Computed values

At the BSE on r²SCAN level, Ti(NO3)4 (P21/c) shows a linear dichroism at the N 1s absorption edge of 16.23 Mb and a BSE core-exciton binding energy of the first N K-edge peak of 5.4 eV.